Within r2SCAN, boralsilite (Al16Si2B6O37) is found to have a volume of 10.2 Å^3/atom. Within LAK, Sr8RuIr3 (Pm-3m) is found to have a DOS near E_F (about ±0.4 eV) of 0.761 states/eV per atom. Within r2SCAN, NiPtAl2 (P4/mmm) is found to have an ε_2^inter(3 eV) of 12 and an ε_2^inter(5 eV) of 7.0. Within r2SCAN, Sc5Ni2Pt (I4/mcm) is found to have a free-carrier plasma energy without interband screening of 2.06 eV, an unscreened plasma energy (minimum over polarisation directions) of 1.74 eV, a lowest bulk plasmon energy of 12.35 eV, a localized surface plasmon resonance quality factor −ε_1/ε_2 at 633 nm of 0.12, a total solar absorptance of an opaque surface of 44 % and a T_vis of a 10 nm film of 30 %.